Computed values

HSE06 with spin–orbit coupling run on Zr2N2S in P6_3/mmc, p-type carriers finished: Seebeck coefficient α for a doping density of 1e+18/cm³ at 300 K = 394 μV/K, Seebeck coefficient α for a doping density of 1e+19/cm³ at 300 K = 204 μV/K, Seebeck coefficient α for a doping density of 1e+20/cm³ at 300 K = 64 μV/K
r2SCAN+rVV10 run on Sr2ZnBi2 in Pbcm finished: hole effective mass along b = 0.070 m_0, hole effective mass along the a axis = 0.37 m_0, mh* (∥ c) = 0.59 m_0
r2SCAN run on ScGaO3 in P6_3/mmc finished: harmonic mean of the directional hole effective masses = 0.710 m_0
PBEsol run on TaRhIr2 in P4/mmm (remark: without LO-TO splitting) finished: highest-frequency Γ mode without LO–TO splitting = 214 1/cm
LDA run on Ni9CdIn2 in P-3m1, on the lattice of Pt9CdIn2 finished: magnetization M = 0.25 μ_B/atom
r2SCAN run on Cu3AsSe3S in Cm finished: single-crystal elastic constant C44 = 39.0 GPa, single-crystal elastic constant C55 = 38.6 GPa, single-crystal elastic constant C66 = 18.5 GPa, single-crystal elastic constant C15 = 0.0 GPa, single-crystal elastic constant C25 = 1.5 GPa, single-crystal elastic constant C35 = 0.7 GPa
r2SCAN run on Ce3InS6 in P2_12_12 finished: average electron effective mass = 1.00 m_0
HSE06 run on magnetoplumbite-type SrAl12O19, (10-10) surface plane, terminated by Sr (out of SrAl6O2) over O, half a plane of O, Al6O2 (out of SrAl6O2) and 2 O, from the bulk band edges finished: CBM depth below vacuum = 0.60 eV
r2SCAN shifted to the HSE06 gap run on Mg4B6O12S in I-43m finished: photon energy at which the direct absorption coefficient reaches 10 μm⁻¹ = 8.01 eV, direct contribution to the absorption coefficient at 589 nm = 0.00 per μm, theoretical maximum power conversion efficiency of a 0.5 μm thick solar cell from direct absorption = 0.0 %
r2SCAN run on NaPaGeO5 in C2/c finished: formation enthalpy = -2.77 eV per atom
PBEsol run on Nb2Mn3Pt in R-3m, point defect Mn_Nb^{0}, 24-site supercell finished: mean outward NN displacement Δr around the defect = -0.026 Å, largest host-atom relaxation distance = 0.049 Å
HSE06 run on cubic BN, Be_B-C_N finished: spin magnetic moment in the 0 charge state = 0 μ_B, spin magnetic moment in the -1 charge state = 1 μ_B, spin magnetic moment in the -2 charge state = 0 μ_B